Formula & Case & Method & Calculated band gap [eV] \\
\hline
SnTaTi & thin (001)-oriented layer, ca. 7 Å thick, outermost tin exchanged for aluminum & vdW-DF2 & 0.00 \\